DFT results

When I4_1/amd Mo2N(001) on top of I-4 ZnIn2Te4(100) is calculated with r2SCAN+rVV10 (remark: this method failed a lab check: work of separation), the ideal work of separation (W_sep) is 1.59 J/m^2.

We ran Boltzmann equation in r2SCAN on DyMoB4 (Pbam) and found that its wave-like tunneling fraction of the lattice thermal conductivity at 300 K from the Boltzmann transport equation with r2SCAN is 0.86 %, its ratio of maximum to minimum directional lattice thermal conductivity at 300 K from the Boltzmann transport equation with the r2SCAN functional is 1.29, its κ_lat along the lowest-conductivity axis (T = 300 K, BTE, r²SCAN) is 28.18 W/mK, its mean ratio of phonon line width to phonon frequency at 300 K (DFT-BTE, r2SCAN) is 0.38 % and its average lattice thermal conductivity at 300 K (r2SCAN) is 31.6 W/mK.

When Ca3Ni2Ge4 (C2/m) is calculated with r²SCAN, the zz component of the Ni electric-field-gradient tensor in its principal axis system is -1.65 ×10²¹ V/m², the quadrupole asymmetry parameter for nickel is 0.37, the absolute value of eQV_zz/h at the nickel nucleus is 6.48 MHz and the position of the highest-frequency peak in the nickel NQR spectrum is 3.32 MHz.

When Ca2MgRh3As4 (P-4m2) is calculated with r²SCAN, the 11 component of the elastic stiffness tensor in Voigt notation is 125 GPa, the 12 component of the elastic stiffness tensor in Voigt notation is 83.6 GPa, the 13 component of the elastic stiffness tensor in Voigt notation is 93.4 GPa, the 33 component of the elastic stiffness tensor in Voigt notation is 147 GPa, the 44 component of the elastic stiffness tensor in Voigt notation is 36.0 GPa and the 66 component of the elastic stiffness tensor in Voigt notation is 21.9 GPa.

We ran r²SCAN on LaRuGeSi2 (I4mm) and found that its modulus of rigidity (G) is 59.9 GPa, its modulus of elasticity is 153 GPa, its Poisson's ratio ν is 0.28, its calculated density is 6.55 g/cm3, its bulk modulus B is 115 GPa and its universal anisotropic index is 0.02.

We ran r²SCAN on LaFeGe (P-6m2) and found that its E_form is -0.42 eV atom⁻¹.

When YFe4Al8 (I4/mmm) is calculated with r²SCAN, the energy lowering from the most stable collinear to a spiral spin structure is 0.0 meV per magnetic atom, the magnitude of the spin-spiral wave vector q is 0 ° per nm, the departure from collinearity between the closest mutually rotated neighbouring moments in the spiral is 0.00 degrees and the portion of the energy cost of twisting the magnetic order offset by frustrated couplings is 10 %.

We ran r²SCAN on YZrB4 (P6/mmm) and found that its calculated energy band gap is 0.00 eV.